Simulation summary

formula; symmetry; theory; result
BaGeTeO6; P-6c2, #188; DFT-r2SCAN; "electron mass (in the ab plane) 0.47 m_e; electron mass (along c) 0.68 m_e"
C5H5BF4KNO; Pbcm, #57; r²SCAN+rVV10; "electron mass (along c) 9.8 m_e; electron mass (along b) 22 m_e"
CaSnSeS; Pmm2, #25; r²SCAN+rVV10; "electron mass (along c) 0.11 m_e; electron mass (along a) 0.22 m_e; electron mass (along b) 0.27 m_e"
Y2GeAt2; R-3m, #166; r²SCAN+rVV10; "electron mass (in the ab plane) 0.27 m_e; electron mass (along c) 7.7 m_e"
Na3Ca2YbBiSb2; Amm2, #38; r²SCAN+rVV10; "electron mass (along a) 0.22 m_e; electron mass (along b) 0.38 m_e; electron mass (along c) 0.40 m_e"
C8H18N4O4; P21/c, #14; r²SCAN+rVV10; "electron mass (along b) 2.3 m_e; electron mass (along c) 4.8 m_e"
PbReO4Cl; C2/m, #12; r²SCAN+rVV10; "electron mass (along b) 2.6 m_e; electron mass (at 6° from c) 3.4 m_e; electron mass (at 6° from the normal to the bc plane) 5.4 m_e"
α-CdUO4; -; DFT-r2SCAN; electron mass (in the ab plane) 2.5 m_e